With r2SCAN+rVV10, we obtain for AmKSe₂ (R3̄m, no. 166) a plasma energy of 1.55 eV, an RMS Fermi velocity of 2.04 ×10⁵ m/s, a product of electrical resistivity ρ and carrier mean free path λ of 47.7 ×10⁻¹⁶ Ω m², a smallest intraband plasma frequency of 0.50 eV, a largest principal plasma frequency of 1.87 eV and a ρ × λ (best axis) of 34.3 ×10⁻¹⁶ Ω m².
Calculations on Fe₆Ge₄Si₂Ti (P6/mmm, no. 191) (+3% uniaxial strain along [1-100], other dimensions held) with PBEsol+DMFT yield a max. long-lived d moment (PM state) of 0.961 Bohr magnetons, a largest equal-time local magnetic moment of any d shell of 1.904 Bohr magnetons and a quasiparticle mass enhancement factor m*/mb of 2.225.
With HSE03, we obtain for CdF₆Si (R3̄, no. 148) a Debye temperature from elastic constants of 312.9 K.
With r2SCAN+rVV10 with HSE06 band edges, we obtain for Cr_{Li} in Br₆CaLiY (P3̄1c, no. 163) a number of unpaired spins in charge state +2 of 3, a number of unpaired spins in charge state +1 of 4 and a number of unpaired spins in charge state 0 of 5.
Calculations on AgCa₂In₅ (I4/mmm, no. 139) with DFT-r2SCAN yield a nearest-neighbour bond length d(Ca–Ag) of 3.25 Å, a nearest-neighbour bond length d(Ca–In) of 3.25 Å and a NN In–In separation of 3.25 Å.
Calculations on Mn₆Ni₁₆P₇ (Fm3̄m, no. 225) with DFT-r2SCAN yield a bulk modulus of 196 GPa.
With HSE06+BSE, we obtain for BrCsF₂ (R3̄m, no. 166) (+1.5% biaxial strain in the (0001) plane, other dimensions held) a binding energy of the first direct exciton of 3.164 eV and a first bright exciton energy EX of 3.516 eV.
Calculations on Cu2MgSnTe4 (I-42m) with GW (G0W0@r2SCAN) yield a QP weight at the VBM of 0.69 and a Z factor at the conduction band edge of 0.73.
Calculations on BaLa₂O₇W (P2₁/c, no. 14) with DFT-r2SCAN yield a Fröhlich polaron constant α of conduction electrons of 5.42, an electron polaron stabilization energy of 357 meV and an effective LO phonon energy ħω_LO of 61 meV.
With r2SCAN+rVV10, we obtain for bismuth oxyselenide (C2/c, no. 15) an average self-force constant of Bi of 145 N/m, an average self-force constant of O of 118 N/m and an average self-force constant of Se of 67 N/m.
With DFT-PBEsol, we obtain for O₃PtSr (Cmcm, no. 63) a me* of 1.24 m0.
Calculations on F₆GePb (R3̄, no. 148) with DFT-HSE06 yield a calculated lowest direct bandgap of 6.94 eV, a calculated band gap in the presence of spin-orbit coupling of 6.40 eV and a calculated lowest direct energy gap with spin–orbit effects of 6.51 eV.
Calculations on 1L-PtSe₂/1L-Sb₂Te₃ with r2SCAN+rVV10 with HSE06 band edges yield a conduction band lineup (top layer measured from the bottom layer) of 0.452 eV.
With DFT-HSE06, we obtain for carbon dioxide (Fm3̄m, no. 225) a density of states N(E) averaged over approximately EF ± 0.2 eV of 0.422 states/eV per atom and a ⟨vF⟩ of 4.707 10⁵ m/s.
Calculations on holes in Zr2Pd2AlBi (I-42d) with HSE06 with spin–orbit coupling yield a thermopower at 900 K for a doping level of 1e+18 cm⁻³ of -187 uV/K, a thermopower at 900 K for a doping level of 1e+19 cm⁻³ of 253 uV/K, a thermopower at 900 K for a doping level of 1e+20 cm⁻³ of 372 uV/K and a thermopower at 900 K for a doping level of 1e+21 cm⁻³ of 186 uV/K.
With r2SCAN+rVV10, we obtain for LuMnSe₃Tl (Cmcm, no. 63) a Mn spin moment magnitude (with SOC) of 4.08 Bohr magnetons.
With HSE06 with spin–orbit coupling, we obtain for the AlSb0.125As0.875/AlSb0.375As0.625 interface on AlSb0.375As0.625(001) a conduction band lineup (second layer measured from the first layer) of 0.171 eV, a valence band lineup (first layer measured from the second layer) of -0.195 eV, a calculated bandgap of the first layer of 1.583 eV and a calculated bandgap of the second layer of 1.559 eV.
With r2SCAN with spin–orbit coupling, we obtain for LuAuGe (P63mc) (remark: The undoped crystal's own electrons and holes change the coefficient by 10 μV/K or more up to 10²⁰ per cm³ at 300 K, up to 10²⁰ at 600 K and up to 10²⁰ at 900 K, and the second set's often at heavier doping and lower temperature too. Those values, of which some even have their sign reversed, hang on the overlap, and on giving electrons and holes the same relaxation time. r2SCAN can close a real gap) a Seebeck coefficient S of the undoped material at room temperature of -46 uV/K, a Seebeck coefficient S of the undoped material at 600 K of -49 uV/K and a Seebeck coefficient S of the undoped material at 900 K of -41 uV/K.
Calculations on Co₂CrMnZr₂ (Cmcm, no. 63) with HSEsol yield a calculated band gap Eg of 0.00 eV.
Calculations on AuInSb (P3m1, no. 156) with SevenNet-l3i5 (machine-learned potential) yield a volume of 26.4 A^3/atom.
With DFT-r2SCAN, we obtain for MgO₆Pd₃ (Cmmm, no. 65) (at 300 K) a lattice thermal conductivity (kL) of 26 W/m-K, a lattice contribution to thermal conductivity in the isotopically pure limit of 27 W/m-K, a polycrystalline lattice thermal conductivity (100 nm grain size) of 13 W/m-K, a lattice thermal diffusivity (D_lat) of 9.6 mm²/s, a CV/V of 2.76 MJ/(m³ K) and a heat-capacity-weighted anharmonic linewidth-to-frequency ratio in percent of 1.1.
Calculations on Dy₆O₁₂Re (P2₁/c, no. 14) with DFT-r2SCAN (remark: 4f moments left out; the magnetic order is undecided) yield a net magnetization of 0.05 μ_B/atom.
Calculations on ferrous aluminate (Imma, no. 74) with DFT-HSE06 yield a calculated lowest direct bandgap of 3.15 eV.
Calculations on UCm4O10 (I4/m) with DFT-HSE06 yield a calculated Eg (one spin channel) of 4.03 eV.